Calculated properties

HSE06 + spin-orbit coupling predicts that Sc4O4Se3 (space group Amm2) has a Seebeck coefficient at zero doping and 900 K with 1/τ(E) ∝ DOS(E) of -247 μV/K. r2SCAN+rVV10 gives Ba6AsN (space group C2/m) a stacking period per layer in the parent crystal of 6.79 Å and a closest interlayer contact distance of 4.47 Å.